Calculated properties

Task: estimate the r²SCAN result for trigonal ZnSiTeO6 (P-31c, no. 163).
Answer: vibrational entropy (50 K) 6.3 J/(mol K), vibrational entropy (100 K) 28.8 J/(mol K), vibrational entropy (200 K) 81.9 J/(mol K), vibrational entropy (298 K) 133.2 J/(mol K), vibrational entropy (600 K) 258.3 J/(mol K) and vibrational entropy (1000 K) 365.4 J/(mol K)

Task: estimate the r²SCAN+U result for monoclinic MnBaP2O7 (P2_1/c, no. 14).
Answer: vibrational entropy (50 K) 20 J/(mol K), vibrational entropy (100 K) 64 J/(mol K), vibrational entropy (200 K) 146 J/(mol K), vibrational entropy (298 K) 212 J/(mol K), vibrational entropy (600 K) 363 J/(mol K) and vibrational entropy (1000 K) 491 J/(mol K)